{"compound": "rhombohedral Sc6InN7", "space_group": "R-3m", "method": "PET-OMAD-S+D3(BJ) (machine-learned potential)", "conventional cell volume (hexagonal axes) [Å³]": 464.4, "number of formula units Z": 3, "volume per atom [Å³]": 11.06}